Calculated properties

Calculations on orthorhombic HgPNI2 (Amm2, no. 38) with LDA yield a calculated band gap of 0.90 eV.